Computed values

We ran AFQMC on cohesion (with the RPA's size correction) on HgMgSeS (space group R3m, rhombohedral) and found that its AFQMC cohesive energy is 2.86 eV atom⁻¹ and its relative correlation contribution to the cohesive energy is 40 %.

When MoMgLiN$_3$ (space group Cc, monoclinic) is calculated with AFQMC on cohesion (with the RPA's size correction), the AFQMC cohesive energy is 4.76 eV atom⁻¹ and the relative correlation contribution to the cohesive energy is 59 %.